compound; symmetry; system; functional; result
CsRb2Au3; P4/mmm; -; r²SCAN shifted to the HSE06 gap; "computed onset energy in excess of the band gap E_g 1.20 eV; absorption threshold for vertical transitions at α = 10 μm⁻¹ 2.19 eV; direct absorption coefficient at 589 nm 5.6 per μm; ideal PCE at 0.5 μm absorber thickness (direct transitions only) 5.2 %"
bismuth gallium sulfide (Bi3GaS6); Cmc21; S_Bi defect, site 8b at 0.19 0.4 0.07; HSE06; "trap level E_t − E_v (+/−) 0.95 eV; trap depth E_c − E_t (+/−) 1.19 eV"
CaPu2B10O19; C2; -; r²SCAN; volume per atom 10.1 Å³/atom
calcium nickel platinum germanide (Ca2NiPt3Ge4); P-4m2; -; r²SCAN; "R at λ = 450 nm 50 %; R at λ = 550 nm 59 %; R at λ = 633 nm 66 %; R at λ = 650 nm 66 %"